Calculated properties

| compound | space group | system | theory | remark | result |
|---|---|---|---|---|---|
| InSb$_3$STe$_5$ | Cm, monoclinic | 2D sheet, 1L nanosheet | r2SCAN+D3(BJ) | - | average nearest-neighbor distance 2.877 Å; z$_{max}$ − z$_{min}$ of the atomic positions 7.197 Å; lattice parameter along the a axis 4.184 Å; lattice parameter b 7.298 Å |
| Cu(IO3)2 | P21/m | - | r2SCAN+rVV10 | - | distance between the nearest iodine and oxygen atoms 1.79 Å; distance between the nearest copper and oxygen atoms 1.94 Å |
| Y$_3$ScS$_6$ | P2$_1$/m, monoclinic | - | r2SCAN | - | 1D u$_{rms}$(Y) at 0 K 0.040 Å; 1D u$_{rms}$(Sc) at 0 K 0.047 Å; 1D u$_{rms}$(S) at 0 K 0.051 Å |
| Ti$_6$NiRh | I4/mmm, tetragonal | - | r2SCAN | - | density of states at the Fermi energy 1.11 per eV per atom |
| SrCu$_2$(BO$_3$)$_2$ | I$\bar{4}$2m, tetragonal | at 300 kelvin | r2SCAN | - | median v$_g$ of heat-carrying phonons 2.5 km s⁻¹ |
| Sc7Sb9S24 | P1 | (010) surface | r2SCAN | may be polar | γ$_{surf}$ 0.42 J/m² |
| CsZnAuTe$_2$ | Cmme, orthorhombic | - | HSE06 | - | volume per atom 36.0 Å³ per atom |
| Na$_3$Sc(BO$_3$)$_2$ | P2$_1$/c, monoclinic | - | r2SCAN | - | pressure coefficient of the band gap dE_g/dP 125 meV/GPa; calculated dE_g/d ln V -7.83 eV; calculated V(∂E$_g$^dir/∂V) -7.83 eV; bulk modulus 62.8 GPa |
| Cs$_3$SbS$_3$ | P2$_1$3, cubic | - | r2SCAN+rVV10 | - | pressure coefficient of the band gap dE_g/dP 14.4 meV/GPa; calculated dE_g/d ln V -0.22 eV; calculated V(∂E$_g$^dir/∂V) -0.40 eV; bulk modulus 15.0 GPa |
| BiCuF5 | C2/c | - | r2SCAN+U | - | calculated minimum direct energy gap 2.91 eV; calculated E$_g$ (with SOC) 2.78 eV |
| Ta6NbW5 | Immm | - | r2SCAN | - | ε$_2$^inter(3 eV) 17; ε$_2$^inter(5 eV) 22 |
| C$_{28}$H$_{32}$N$_2$O$_4$S$_4$ | P$\bar{1}$, triclinic | - | HSE06 | - | calculated band gap E$_g$ 4.52 eV |
| Rb$_2$Mg$_5$P$_4$ | Cmcm, orthorhombic | - | r2SCAN | - | distance to the convex hull 0.0 meV/atom; cohesive energy 2.95 eV/atom; density ρ 2.68 g/cm^3 |
| Li$_2$SrPbSb$_2$ | P$\bar{3}$m1, trigonal | - | r2SCAN+rVV10 | - | absolute value of eQV_zz/h at the strontium nucleus 1.58 MHz; highest Sr NQR frequency 0.263 MHz; zz component of the Pb electric-field-gradient tensor in its principal axis system 1.48 ×10²¹ V/m²; EFG asymmetry (Pb) 0.00; zz component of the Sb electric-field-gradient tensor in its principal axis system 2.18 ×10²¹ V/m²; EFG asymmetry (Sb) 0.00 |
| Nb$_{14}$RhSn | Cmmm, orthorhombic | - | r2SCAN | - | volume-normalized absorption cross section of a small nanosphere in water (400–700 nm) 13 μm²/μm³; volume-normalized absorption cross section of a small nanosphere in water (700–1350 nm) 3.3 μm²/μm³ |
| Mn$_5$Si$_4$O$_{14}$ | P$\bar{1}$, triclinic | - | HSE06 | - | calculated minimum direct energy gap 2.25 eV |